Calculated properties

r²SCAN run on trigonal BaSi2 (space group P-3m1), pressure: 1 GPa finished: frequency of the lowest Γ-point optical mode (negative values denote imaginary frequencies) = 142.6 cm-1, mean linear expansion coefficient α at 300 K = 9.556 ppm/K, α⊥c(300 K) = 9.251 ppm/K, linear thermal expansivity along c at 300 K = 10.17 ppm/K, Grüneisen γ(300 K) = 1.111, Cp(300 K) = 69.21 J/(mol K); vs expt.: BaSi2 (Pnma) at ambient pressure: linear thermal expansion coefficient = 8.4 10⁻⁶/K (300 to 1373 K), linear thermal expansion coefficient = 8.2 10⁻⁶/K (293 to 923 K)
r²SCAN run on MgVNi14 (space group P4/mmm) finished: energy above hull (E_hull) = 39 meV atom⁻¹, cohesive energy Ec = 4.52 eV atom⁻¹, electronic density of states at the Fermi level N(EF) = 0.96 per eV per atom, bare linear specific-heat coefficient γb = 36.2 mJ/(mol K²), mass density = 8.55 g/cm3
r2SCAN+rVV10 run on rhombohedral thallium neodymium telluride (TlNdTe2) (space group R-3m) finished: vib. entropy (50 K) = 47.6 J/(mol K), vib. entropy (100 K) = 101.6 J/(mol K), vib. entropy (200 K) = 166.0 J/(mol K), vib. entropy (298 K) = 204.8 J/(mol K), vib. entropy (600 K) = 274.0 J/(mol K), vib. entropy (1000 K) = 325.2 J/(mol K)
r²SCAN run on orthorhombic terbium iron carbide (Tb2FeC4) (space group Ibam) finished: 300 K volume = 13.13 Å³ per atom, density at 300 K = 7.62 g/cm3, static bulk modulus = 150 GPa, bulk modulus (0 K) = 145 GPa, bulk modulus (300 K) = 143 GPa, isobaric heat capacity at 300 K = 128.1 J/(mol K)
r²SCAN run on BaTi10S16 (space group P-1) finished: energy above hull (E_hull) = 0.0 meV atom⁻¹, cohesive energy Ec = 5.27 eV atom⁻¹, electronic density of states at the Fermi level N(EF) = 0.38 per eV per atom, bare linear specific-heat coefficient γb = 24.0 mJ/(mol K²), mass density = 3.57 g/cm3
r²SCAN run on orthorhombic Zr-Ir-Ga compound ZrIrGa (space group Pnma) finished: energy above hull (E_hull) = 21 meV atom⁻¹, cohesive energy Ec = 6.13 eV atom⁻¹, electronic density of states at the Fermi level N(EF) = 0.49 per eV per atom, bare linear specific-heat coefficient γb = 3.51 mJ/(mol K²), mass density = 11.34 g/cm3, E_form (SOC) = -0.908 eV atom⁻¹
r²SCAN run on monoclinic La-Ir-Zn compound La2IrZn3 (space group Cm) finished: energy above hull (E_hull) = 28 meV atom⁻¹, cohesive energy Ec = 3.75 eV atom⁻¹, electronic density of states at the Fermi level N(EF) = 0.57 per eV per atom, bare linear specific-heat coefficient γb = 8.10 mJ/(mol K²), mass density = 8.59 g/cm3, E_form (SOC) = -0.507 eV atom⁻¹
r2SCAN+rVV10 run on monoclinic Cd2Zn2TeSe3 (space group C2) finished: Cv(50 K) = 81.6 J/(mol K), Cv(100 K) = 144.8 J/(mol K), Cv(200 K) = 182.4 J/(mol K), Cv(298 K) = 191.2 J/(mol K), Cv(600 K) = 197.6 J/(mol K), Cv(1000 K) = 199.2 J/(mol K)